Calculations on AgV2P3O11 (space group C2/c) with HSE06 yield an electronic permittivity of 3.27, a refractive index of 1.81, a birefringence of 0.096, a reflectance below the gap of 0.083 and an electronic polarisability of 20.4 Å³ per formula unit.
With r2SCAN, we obtain for NbSc2O5 (space group P21/c) a volume of 11.7 Å³ per atom.
Calculations on PtPdIn (space group C2/m) with r2SCAN yield a phonon-limited resistivity at 300 K of 7.8 μΩ cm.
Calculations on Na4RaP2 (space group R-3m) (-3% uniaxial strain along [1-100]) with r2SCAN yield an energy relative to the unstrained cell of 4.694 meV/atom and a uniaxial stress, positive in tension of -1.938 GPa.
With r2SCAN + spin-orbit coupling, we obtain for C10H12O4S (space group P21) a valence spin splitting of 0.00 meV and a conduction spin splitting of 0.00 meV.
With HSE06 + spin-orbit coupling, we obtain for electrons in MgS (space group R3m) a Seebeck coefficient at 900 K (doping 1e+18 per cm³) of -470 μV/K.
Calculations on TlCd3Ba4 (space group I4/mmm) with r2SCAN yield a states at the Fermi level per eV per atom of its element (Ba 5d) of 0.77, a states at the Fermi level per eV per atom of its element (Cd 4d) of 0.006, a states at the Fermi level per eV per atom of its element (Tl 6s) of 0.039 and a states at the Fermi level per eV per atom of its element (Tl 6p) of 1.28.
With r2SCAN, we obtain for the (110) surface of YHf2Au7 (space group P4/mmm) a surface energy of 1.06 J/m².
With r2SCAN, we obtain for UFeBa2O6 (space group Fm-3m) a formation energy of -3.03 eV per atom.
With r2SCAN+U and HSE06, we obtain for FeBa3SbO7 (space group I4mm) a highest polar longitudinal frequency of 716 cm-1.
Calculations on Fe2Ca3Si3O12 (space group Ia-3d) with r2SCAN + spin-orbit coupling yield an orbital moments (spins along a, Fe) of 0.011 μB.
With r2SCAN, we obtain for SnAlAsO6 (space group P312) a volume of 9.8 Å³ per atom.
With r2SCAN, we obtain for RhPt2Ge3 (space group R-3c) an absorption of a small sphere in water (400 to 700 nm) of 17 μm²/μm³ and an absorption of a small sphere in water (700 to 1350 nm) of 7.3 μm²/μm³.
Calculations on AuNaF4 (space group I4/mcm) with r2SCAN (remark: without LO-TO splitting) yield a highest zone-center phonon of 579 cm⁻¹.
With r2SCAN, we obtain for Ba3Pb2B3O9Br (space group C2221) a bulk over shear modulus of 2.15, a longitudinal sound speed of 3.80 km/s, a transverse sound speed of 2.03 km/s, a mean sound speed of 2.27 km/s, a Debye temperature of 263 K and a minimum lattice thermal conductivity of 0.66 W/(m K).
With r2SCAN, we obtain for Ag2CdGeS4 (space group Pna21) a band edge's slope at 300 K (conduction edge at a fixed lattice) of -0.13 meV/K, a band edge's zero point shift (conduction edge at a fixed lattice) of -39 meV and a band edge's shift at 300 K (conduction edge at a fixed lattice) of -63 meV.